Computed values

neodymium platinum antimonide NdPtSb [#216] by GGA-PBE => unit cell volume (Z = 4) 309.5 Å³
Nb2CoIrNi8 [P-4m2] by GGA-PBEsol => unit cell volume 140.3 Å³, number of atoms in the cell 12
NaH [P63/mmc] by r²SCAN => unit cell volume (Z = 4) 109.9 Å³, volume per atom 13.74 Å³
manganese aluminum germanide MnAl2Ge [#63] by GGA-PBEsol => cell volume 229.6 Å³, number of atoms in the cell 16
NdTe3 [Cmcm] by r2SCAN+rVV10 => cell volume V (Z = 4) 501.1 Å³
ordered Ba0.5Sr0.5SnTe2 [#10] by rev-vdW-DF2 => unit-cell volume (8 atoms) 291.0 Å³, volume per atom 36.38 Å³
wurtzite CdTe [P63mc] by LDA => volume of the conventional unit cell (Z = 2) 132.5 Å³, volume per atom 33.13 Å³
Li3AgSi2O6 [P21] by r²SCAN => unit-cell volume 263.0 Å³, number of atoms in the cell 24
InTlSr2BrCl5 [#1] by r²SCAN => unit cell volume 346.8 Å³, number of formula units Z 1
intermetallic TiRhCoCu [#216] by r²SCAN => unit cell volume 206.2 Å³, number of atoms in the cell 16, volume per atom 12.89 Å³
lithium copper manganese fluoride LiCu3Mn2F12 [#65] by PBE+U => unit cell volume 430.9 Å³, number of formula units Z 2, volume per atom 11.97 Å³
strontium beryllium fluoride SrBeF4 [#14] by r²SCAN => unit cell volume 303.8 Å³, number of atoms in the cell 24
intermetallic LaFeSn2 [#129] by r²SCAN => cell volume 208.0 Å³, number of formula units Z 2
Pb2SnS3 [P-3m1] by GGA-PBEsol => unit cell volume 150.2 Å³, number of formula units Z 1
Ir2InCd [P4/mmm] by HSE => volume of the unit cell (4 atoms) 66.01 Å³
Sr3RbSbO6 [#167] by r²SCAN => volume of the unit cell (hexagonal axes) 1048 Å³, number of formula units Z 6